formula & symmetry & method & result \\
\hline
LiCo$_3$O$_5$ & #8 & r²SCAN+U & unit cell volume (Z = 2) 157.0 Å³ \\
ScCo$_2$In & #51 & DFT-r2SCAN & unit cell volume 132.5 Å³; number of formula units Z 2 \\